DFT results

Calculations on orthorhombic KPbPaS₄ in Imma with r2SCAN+rVV10 yield an energy above the convex hull of 51 meV atom⁻¹, a cohesive energy of 4.73 eV/atom, a ρ of 4.64 g/cc and an E_form (SOC) of -1.387 eV/atom.

With r2SCAN, we obtain for orthorhombic Ca₂NpTaN₅ in Cmc2₁ an energy above the convex hull of 58 meV atom⁻¹, a cohesive energy of 5.85 eV/atom, a ρ of 7.24 g/cc and an E_form (SOC) of -1.388 eV/atom.

With r2SCAN, we obtain for tetragonal Ca₆MgAg in I4/mmm an energy above the convex hull of 53 meV atom⁻¹, a cohesive energy of 2.20 eV/atom and a ρ of 2.18 g/cc.

With r2SCAN+U, we obtain for Sr2FeGaO5 in Cmc21 an energy above the convex hull of 74 meV atom⁻¹ and a ρ of 5.34 g/cc.

With r2SCAN+U, we obtain for monoclinic CaFeSiO₅ in C2/c an energy above the convex hull of 82 meV atom⁻¹ and a ρ of 3.81 g/cc.

With r2SCAN+U, we obtain for rhombohedral Li₃Cr₃SiO₈ in R3̄m an energy above the convex hull of 31 meV atom⁻¹ and a ρ of 4.06 g/cc.

With r2SCAN, we obtain for orthorhombic PbReO₄I in Pmn2₁ an energy above the convex hull of 19 meV atom⁻¹, a cohesive energy of 4.80 eV/atom, a ρ of 6.78 g/cc and an E_form (SOC) of -1.460 eV/atom.

Calculations on monoclinic C₁₂H₈CoN₄O₂ in P2₁/c with r2SCAN+rVV10 yield an energy above the convex hull of 242 meV atom⁻¹, a cohesive energy of 5.32 eV/atom and a ρ of 1.80 g/cc.

With r2SCAN+U, we obtain for NaBi2FeO6 in R3 an energy above the convex hull of 27 meV atom⁻¹, a ρ of 7.30 g/cc and an E_form (SOC) of -1.330 eV/atom.

Calculations on AgTiF6 in C2/m with r2SCAN+rVV10 yield an energy above the convex hull of 13 meV atom⁻¹, a cohesive energy of 4.45 eV/atom and a ρ of 4.09 g/cc.

With r2SCAN+U, we obtain for monoclinic Ni₄AmO₈ in C2/m an energy above the convex hull of 122 meV atom⁻¹, a ρ of 6.56 g/cc and an E_form (SOC) of -1.405 eV/atom.

With r2SCAN+rVV10, we obtain for tetragonal Pu(IO₃)₄ in P4₂/n an energy above the convex hull of 0.0 meV atom⁻¹, a cohesive energy of 3.48 eV/atom, a ρ of 6.24 g/cc and an E_form (SOC) of -0.905 eV/atom.

With r2SCAN, we obtain for triclinic Na₂LaHgF₈ in P1̄ an energy above the convex hull of 49 meV atom⁻¹, a cohesive energy of 4.03 eV/atom, a ρ of 5.17 g/cc and an E_form (SOC) of -2.903 eV/atom.

Calculations on tetragonal Mg₆MnFeO₈ in P4/mmm with r2SCAN+U yield an energy above the convex hull of 27 meV atom⁻¹ and a ρ of 4.11 g/cc.

Calculations on rhombohedral LaAlF₆ in R3̄m with r2SCAN yield an energy above the convex hull of 42 meV atom⁻¹, a cohesive energy of 5.75 eV/atom and a ρ of 5.04 g/cc.

With r2SCAN, we obtain for monoclinic strontium magnesium fluoride in P2₁ an energy above the convex hull of 16 meV atom⁻¹, a cohesive energy of 5.19 eV/atom and a ρ of 3.94 g/cc. Experiment gives SrMgF4 (Cmcm) a density of 3.9 g/cm³ (X-ray density, X-ray powder diffraction).

With r2SCAN, we obtain for tetragonal Cs₃PdF₆ in P4/mnc an energy above the convex hull of 21 meV atom⁻¹, a cohesive energy of 3.59 eV/atom and a ρ of 4.76 g/cc.

With r2SCAN, we obtain for orthorhombic GaAl₄P₅ in Imm2 an energy above the convex hull of 2 meV atom⁻¹, a cohesive energy of 4.11 eV/atom and a ρ of 2.69 g/cc.

Calculations on monoclinic KVOF₃ in C2/m with r2SCAN+U yield an energy above the convex hull of 0.0 meV atom⁻¹ and a ρ of 3.05 g/cc.

Calculations on orthorhombic K₂TiP₂ in Ibam with r2SCAN+rVV10 yield an energy above the convex hull of 3 meV atom⁻¹, a cohesive energy of 3.59 eV/atom and a ρ of 2.17 g/cc.

Calculations on Rb2Y2PaTe6 in C2/m with r2SCAN+rVV10 yield an energy above the convex hull of 8 meV atom⁻¹, a cohesive energy of 4.41 eV/atom, a ρ of 5.09 g/cc and an E_form (SOC) of -1.478 eV/atom.

Calculations on monoclinic Rb₂NaTiCl₆ in C2/m with r2SCAN+U+rVV10 yield an energy above the convex hull of 7 meV atom⁻¹ and a ρ of 2.75 g/cc.

Calculations on scheelite yttrium lithium fluoride with r2SCAN yield an energy above the convex hull of 0.0 meV atom⁻¹, a cohesive energy of 5.59 eV/atom and a ρ of 4.00 g/cc. Experiment gives it a density of 3.95 g/cm³ (scheelite, single crystal).

Calculations on monoclinic KGdPdO₃ in C2/m with r2SCAN yield an energy above the convex hull of 6 meV atom⁻¹, a cohesive energy of 5.08 eV/atom and a ρ of 6.44 g/cc.

Calculations on RbK2PdF6 in P21/c with r2SCAN yield an energy above the convex hull of 31 meV atom⁻¹, a cohesive energy of 3.63 eV/atom and a ρ of 3.52 g/cc.

With r2SCAN+rVV10, we obtain for rhombohedral Ra₂AsI in R3̄m an energy above the convex hull of 0.0 meV atom⁻¹, a cohesive energy of 3.59 eV/atom, a ρ of 6.03 g/cc and an E_form (SOC) of -1.619 eV/atom.

With r2SCAN+U+rVV10, we obtain for trigonal Rb₃NaCr₂Br₉ in P3̄m1 an energy above the convex hull of 36 meV atom⁻¹ and a ρ of 4.09 g/cc.

Calculations on CsK2PuBr6 in P21/c with r2SCAN+U yield an energy above the convex hull of 37 meV atom⁻¹ and a ρ of 3.82 g/cc.

With r2SCAN+U, we obtain for monoclinic SrZnPuO₅ in C2/c an energy above the convex hull of 82 meV atom⁻¹ and a ρ of 6.49 g/cc.

Calculations on NbFeSb in F-43m with r2SCAN yield an energy above the convex hull of 0.0 meV atom⁻¹, a cohesive energy of 4.80 eV/atom, a ρ of 8.64 g/cc and an E_form (SOC) of -0.254 eV/atom.

Calculations on rhombohedral K₂Pt(IO₃)₆ in R3̄ with r2SCAN yield an energy above the convex hull of 0.0 meV atom⁻¹, a cohesive energy of 3.04 eV/atom, a ρ of 5.28 g/cc and an E_form (SOC) of -0.586 eV/atom.

With r2SCAN+rVV10, we obtain for monoclinic K₅AgI₆ in C2/m an energy above the convex hull of 35 meV atom⁻¹, a cohesive energy of 2.80 eV/atom, a ρ of 3.69 g/cc and an E_form (SOC) of -1.407 eV/atom.